First-principles data

Mg3Hg2SeTe4 (R3m, rhombohedral), +1% biaxial strain in the (0001) plane
functional: HSE06
calculated lowest direct bandgap: 1.166 eV
strain-induced change in total energy: 1.522 meV/atom
mean biaxial stress (tension positive): 0.754 GPa

Sc4Cu2AgGa (R-3m)
functional: r²SCAN
principal EFG component V_zz at the Cu site: 0.05 ×10²¹ V/m²
(V_xx − V_yy)/V_zz at the Cu site: 0.00
Cu NQCC (absolute value): 0.245 MHz
highest NQR transition frequency for Cu: 0.123 MHz
principal EFG component V_zz at the Ag site: -1.66 ×10²¹ V/m²
(V_xx − V_yy)/V_zz at the Ag site: 0.00

Sc4CuAg (F-43m, cubic)
functional: r²SCAN
lightness (L*): 81
color coordinate a*: -5
color parameter b*: 10
colour coordinate C* (CIELAB): 11

NpI2F (R3m)
functional: r2SCAN+rVV10
hole effective mass in the ab plane: 15 m₀

NdFe6Ga6 (Immm, orthorhombic)
functional: r²SCAN
G: 68 GPa
Young modulus: 168 GPa

TiMnFeSb (F-43m, cubic)
functional: r²SCAN
magnon bandwidth: 1170 meV

CaHgGe (P63/mmc)
functional: PBEsol
DOS near E_F (about ±0.2 eV): 0.158 states/eV per atom
G_Hill: 32.68 GPa
VRH Young's modulus: 83.95 GPa
second-order elastic constant C11: 135.4 GPa
second-order elastic constant C12: 62.05 GPa
second-order elastic constant C13: 47.77 GPa

Al2Te3 (I41md, tetragonal)
functional: PBEsol
harmonic mean of the directional hole effective masses: 0.373 m₀

1T-HfSe2
functional: r2SCAN+D3(BJ)
lattice thermal conductivity (κ_xx + κ_yy + κ_zz)/3 at 300 K: 8.276 W/(m·K)
in-plane (⊥ c) lattice thermal conductivity at 300 K: 11.41 W/(m·K)
c-axis phonon thermal conductivity κ_ph at T = 300 K: 2.006 W/(m·K)
κ_l,avg (300 K, no isotope scattering): 8.363 W/(m·K)

KFeTeO6 (P312)
functional: r2SCAN+U
hull distance: 80 meV/atom
calculated density: 3.99 g cm⁻³
ΔH_f (incl. SOC): -1.304 eV/atom

Pt2ScO6 (P-31m)
functional: HSE06
calculated band gap: 0.00 eV

V5Si3 (P63/mcm)
functional: r²SCAN
largest phonon frequency in the Brillouin zone: 490 cm⁻¹
⟨ω_ph⟩: 286 cm⁻¹
Debye temperature from the mean phonon frequency: 549 K
largest phonon band gap: 20 cm⁻¹
zero-point energy (ZPE): 53.2 meV/atom
mass-specific isochoric heat capacity at 298 K: 0.497 J/g·K
measured: V5Si3 (I4/mcm): Debye temperature = 345 K (film, Bloch-Grüneisen fit with parallel resistor, resistivity fit)